Computed values

Crystal & Symmetry & Case & experiment & Functional & Remark & Result \\
\hline
Mn(PO4)(OH) & P-1 & - & - & r2SCAN+U & - & electron mass parallel to the c-axis 0.60 mₑ; effective electron mass at 21° to the [1−10] direction 42 mₑ \\
Mg4CdS5 (magnesium cadmium sulfide) & I-4m2, tetragonal & - & - & r2SCAN & signs depend on the cell's orientation & second-harmonic generation coefficient d31 -3.27 pm/V \\
LiTlNpBr5 & C2/c & - & - & r2SCAN+rVV10 & - & net magnetic moment μ 0.50 μB per atom \\
TbBiV2W2O12 & Pc, monoclinic & - & - & r2SCAN+U & - & V/N 12.0 Å^3/atom \\
FeAl2O4 & I41/amd & - & FeAl2O4 (spinel, Fd-3m): longitudinal speed of sound = 8.677 km/s (298 K, Hill average from single-crystal constants, ultrasonic pulse), transverse speed of sound = 4.42 km/s (polycrystal, Hill average from single-crystal data), Debye temperature = 694.3 K (298 K, from elastic constants, ultrasonic pulse) & r2SCAN+U & - & bulk-to-shear modulus ratio 2.39; P-wave velocity V_P 8.68 km s⁻¹; transverse speed of sound 4.50 km s⁻¹; average elastic wave velocity v_m 5.03 km s⁻¹; Debye temperature 703 K; theoretical minimum κ_L 2.2 W/m-K \\
Ba3SrGe2O8 & Amm2, orthorhombic & applied [100]–[010] shear of +4.5% & - & PBEsol & - & theoretical lowest direct band-gap energy E_dir 2.669 eV \\
CaHgCl2 (calcium mercury chloride) & R-3m, rhombohedral & - & - & r2SCAN+rVV10 & - & shortest Ca–Cl bond length 2.72 angstrom; shortest Hg–Cl bond length 3.78 angstrom \\
BaY6Si3B6O24F2 & P3m1 & at 600 K & - & r2SCAN & - & median MFP of heat-carrying phonons 27 nm; thermal-conductivity-weighted median phonon group velocity 3.6 km s⁻¹; median phonon lifetime (heat-carrying modes) 7.1 ps \\
SmCoIn5 & P4/mmm & - & - & r2SCAN & - & 5d-projected electron count per Sm site in the occupied bands 2.6; normalized first moment of the occupied Sm 5d projected density of states about E_F -2.42 eV; 3d-projected electron count per Co site in the occupied bands 8.0; normalized first moment of the occupied Co 3d projected density of states about E_F -1.33 eV; 5s-projected electron count per In site in the occupied bands 1.1; normalized first moment of the occupied In 5s projected density of states about E_F -5.80 eV \\
LiInS2 (lithium indium disulfide) & Pna21, orthorhombic & temperature: 300 & thermal conductivity = 0.076 W/(cm K), or 7.6 W/(m K) & HSE06 & - & lattice thermal conductivity along the most conductive direction at 300 K from the Boltzmann transport equation with HSE06 7.51 W/m-K; Tr(κ_L)/3 of the isotope-pure crystal at 300 K from the phonon Boltzmann equation with HSE06 6.68 W/m-K; HSE06-BTE ratio of four-phonon to total scattering for heat-conducting modes at T = 300 K 10.9 %; MFP below which phonons contribute 50% of κ_lat at 300 K (HSE06, BTE) 90.9 nm; HSE06 lattice thermal conductivity in the a direction at 300 K from the phonon BTE 6.33 W/m-K; HSE06 phonon thermal conductivity in the b direction at 300 K from Boltzmann transport theory 6.06 W/m-K \\
K2Zn2Si8O19 & C2, monoclinic & at 300 kelvin & - & r2SCAN & - & wavenumber below which modes carry 90% of the heat in a polycrystal with 100 nm grains 438 1/cm \\
IrAsF6 & R-3, rhombohedral & - & - & r2SCAN & - & C13 37.53 GPa; C33 76.93 GPa; C44 43.33 GPa; ν (Hill average) 0.256; polycrystalline P-wave velocity 3.389 km s⁻¹; isotropic aggregate V_S 1.940 km s⁻¹ \\
La3Au4Sn2 intermetallic & C2/m, monoclinic & - & - & r2SCAN & - & DOS(E_F) 0.27 per eV per atom \\
BaAg2SnS4 (barium silver tin sulfide) & I222, orthorhombic & - & - & a search for surface states (r2SCAN) & may differ on a face or cut of like energy & theoretical extension of empty surface states into the gap from the conduction band edge 0.00 eV; theoretical energy by which filled surface states extend into the bandgap 0.00 eV; theoretical energy range of the band gap covered by surface states 0.00 eV \\
ScAg2Zn intermetallic & F-43m, cubic & - & - & r2SCAN & - & plasma frequency ω_p 5.37 eV; square root of the mean-square Fermi velocity 5.32 ×10⁵ m/s; resistivity–mean free path product (ρλ) 10.1 ×10⁻¹⁶ Ω m² \\
NdB6 & Pm-3m & - & bulk modulus = 205 GPa (single crystal, 200 K, ultrasonic) & optB86b-vdW & - & bulk modulus B 177 GPa \\